Calculated properties

We ran r2SCAN on V3C (Immm, No. 71) (remark: the magnetic order is undecided) and found that its net moment m per formula unit is 0.00 μ_B.
When KH4ClF4 (P4/nbm) is calculated with r2SCAN+rVV10, the magnetic moment is 0.00 μB/formula unit.
We ran PBE on MnAu (Pm-3m, No. 221) (remark: not the ground state) and found that its net magnetic moment is 4.15 μB per formula unit.
When Li4Fe3O6 (P1, No. 1) is calculated with PBE+U, the magnetic moment is 0.00 μB/formula unit.
When Ti2Fe3Zn (P-3m1, No. 164) is calculated with r2SCAN, the magnetic moment is 3.98 μB per formula unit.
When V12O13 (R-3, No. 148) is calculated with r2SCAN, the total magnetic moment is 0.00 μB per formula unit.
When Mo3VSe8 (P-6m2, No. 187) is calculated with r2SCAN+rVV10, the magnetic moment is 0.99 μB/formula unit.
When NaMo3S3 (P6_3/m, No. 176) is calculated with r2SCAN, the magnetic moment per formula unit is 0.00 μB.